With DFT (r2SCAN), we obtain for Ti7WC8 (Fm-3m) a net moment per formula unit of 0.00 μB.
With DFT (r2SCAN), we obtain for GdScSi2 (Amm2) (remark: another spin order may be lower) a net moment per formula unit of 7.46 μB.
With r²SCAN+rVV10, we obtain for C14H14Br2NbO4 (C2/c) a net moment per formula unit of 0.00 μB.
With hybrid DFT (HSE06), we obtain for Fe6CoPtNi4 (Amm2) (remark: another spin order may be lower) a net moment per formula unit of 23.34 μB.
Calculations on GdLu5Al2C2 (P4/mmm) with DFT (r2SCAN) yield a net moment per formula unit of 0.00 μB.
Calculations on LuNiO3 (Pnma) with r²SCAN+rVV10 yield a net moment per formula unit of 1.0 μB.
Calculations on GdBiS3 (R3c) with r²SCAN+rVV10 (remark: the magnetic order is undecided) yield a net moment per formula unit of 0.00 μB.
Calculations on manganous fluoride (Fd-3m) with r²SCAN+U yield a net moment per formula unit of 0.00 μB.
With r²SCAN+rVV10, we obtain for NiCoTe3 (C2/m) a net moment per formula unit of 0.00 μB.
Calculations on PtSnF7 (C2) with r²SCAN+rVV10 yield a net moment per formula unit of 0.00 μB.
Calculations on monocalcium dialuminate (C2/c) with DFT (r2SCAN) yield a net moment per formula unit of 0.00 μB.
Calculations on beta-chromium(II) pyrophosphate with hybrid DFT (HSE06) (remark: not the ground state) yield a net moment per formula unit of 8.00 μB.
Calculations on NiHg3Pb (R-3m) with DFT (r2SCAN) (remark: the magnetic order is undecided) yield a net moment per formula unit of 0.1 μB.
With AM05, we obtain for Fe5B2 (Cmmm) a net moment per formula unit of 10.72 μB.
Calculations on BiSbO3 (Pnma) with r²SCAN+rVV10 yield a net moment per formula unit of 0.00 μB.
Calculations on CsBaCrO3 (Cmce) with DFT (r2SCAN) (remark: another spin order may be lower) yield a net moment per formula unit of 3.0 μB.